First-principles data

SrCoZnGa2 [P4/mmm] by DFT (r2SCAN) → C11 203 GPa, C12 12.2 GPa, C13 11.5 GPa, C33 184 GPa, C44 19.6 GPa, C66 16.1 GPa